DFT (r2SCAN) predicts that Sc5P3 in P63/mcm has a hull distance of 18 meV atom⁻¹, an E$_{coh}$ of 5.10 eV atom⁻¹, a N(E$_{F}$) of 0.65 per eV per atom, a bare Sommerfeld coefficient of 12.24 mJ/(mol K²) and a density ρ of 3.67 g/cm^3. DFT (r2SCAN) predicts that IrPd5Al6 in Immm has a hull distance of 47 meV atom⁻¹, an E$_{coh}$ of 5.00 eV atom⁻¹, a N(E$_{F}$) of 0.35 per eV per atom, a bare Sommerfeld coefficient of 10.1 mJ/(mol K²), a density ρ of 8.70 g/cm^3 and a SOC-corrected formation energy of -0.890 eV atom⁻¹. DFT (r2SCAN) gives Sr3Pd6Sb5 in Pmmn a hull distance of 10 meV atom⁻¹, an E$_{coh}$ of 3.88 eV atom⁻¹, a N(E$_{F}$) of 0.40 per eV per atom, a bare Sommerfeld coefficient of 13.3 mJ/(mol K²), a density ρ of 7.75 g/cm^3 and a SOC-corrected formation energy of -0.827 eV atom⁻¹. DFT (r2SCAN) predicts that Y$_{2}$ScAgC in No. 123 has a hull distance of 62 meV atom⁻¹, an E$_{coh}$ of 4.92 eV atom⁻¹, a N(E$_{F}$) of 0.69 per eV per atom, a bare Sommerfeld coefficient of 8.10 mJ/(mol K²) and a density ρ of 5.24 g/cm^3. DFT (r2SCAN) gives CoSn3 in I41/acd a hull distance of 91 meV atom⁻¹, an E$_{coh}$ of 3.54 eV atom⁻¹, a N(E$_{F}$) of 0.31 per eV per atom, a bare Sommerfeld coefficient of 2.88 mJ/(mol K²), a density ρ of 8.19 g/cm^3 and a SOC-corrected formation energy of 0.095 eV atom⁻¹. DFT (r2SCAN) predicts that PdAuGa$_{4}$ in No. 141 has a hull distance of 3 meV atom⁻¹, an E$_{coh}$ of 3.49 eV atom⁻¹, a N(E$_{F}$) of 0.35 per eV per atom, a bare Sommerfeld coefficient of 4.98 mJ/(mol K²), a density ρ of 8.91 g/cm^3 and a SOC-corrected formation energy of -0.351 eV atom⁻¹. DFT (r2SCAN) gives Ca$_{3}$Pd in No. 63 a hull distance of 7 meV atom⁻¹, an E$_{coh}$ of 3.00 eV atom⁻¹, a N(E$_{F}$) of 0.54 per eV per atom, a bare Sommerfeld coefficient of 5.08 mJ/(mol K²) and a density ρ of 2.97 g/cm^3. DFT (r2SCAN) predicts that Hf3BN2 in Immm has a hull distance of 10 meV atom⁻¹, an E$_{coh}$ of 7.38 eV atom⁻¹, a N(E$_{F}$) of 0.21 per eV per atom, a bare Sommerfeld coefficient of 2.94 mJ/(mol K²), a density ρ of 12.88 g/cm^3 and a SOC-corrected formation energy of -1.567 eV atom⁻¹. DFT (r2SCAN) predicts that Mg$_{4}$Ag$_{3}$Sn in No. 166 has a hull distance of 45 meV atom⁻¹, an E$_{coh}$ of 2.50 eV atom⁻¹, a N(E$_{F}$) of 0.29 per eV per atom, a bare Sommerfeld coefficient of 5.44 mJ/(mol K²), a density ρ of 5.79 g/cm^3 and a SOC-corrected formation energy of -0.165 eV atom⁻¹. DFT (r2SCAN) predicts that Ti$_{3}$RhC in No. 74 has a hull distance of 68 meV atom⁻¹, an E$_{coh}$ of 6.17 eV atom⁻¹, a N(E$_{F}$) of 0.67 per eV per atom, a bare Sommerfeld coefficient of 7.90 mJ/(mol K²) and a density ρ of 6.12 g/cm^3. r2SCAN+U predicts that MnAlO$_{4}$ in No. 109 has a hull distance of 125 meV atom⁻¹, a N(E$_{F}$) of 0.32 per eV per atom, a bare Sommerfeld coefficient of 4.44 mJ/(mol K²) and a density ρ of 4.42 g/cm^3. DFT (r2SCAN) predicts that Ra$_{2}$LuCmO$_{6}$ in No. 225 has a hull distance of 0.0 meV atom⁻¹, an E$_{coh}$ of 5.84 eV atom⁻¹, a N(E$_{F}$) of 0.32 per eV per atom, a bare Sommerfeld coefficient of 0.91 ×10⁻⁴ k_B/K per atom, a density ρ of 9.76 g/cm^3 and a net magnetisation of 5 μB per formula unit.